{"formula": "TaW4 intermetallic", "sg": "No. 87", "xc": "PET-OMat-S (machine-learned potential)", "unit cell volume (Z = 2) [Å³]": 165.1}
{"formula": "yttrium cadmium indium oxide (YCd2InO5)", "sg": "No. 194", "xc": "r²SCAN", "unit cell volume (18 atoms) [Å³]": 274.7}
{"formula": "Cu2ZnSiS4", "sg": "Pmn21", "xc": "MACE-MPA-0 (machine-learned potential)", "volume of the conventional unit cell [Å³]": 295.9, "number of formula units Z": 2}
{"formula": "europium magnesium aluminum nitride (EuMg2Al2N4)", "sg": "No. 8", "xc": "r2SCAN+rVV10", "volume of the conventional unit cell [Å³]": 218.2, "number of atoms in the cell": 18, "volume per atom [Å³]": 12.12}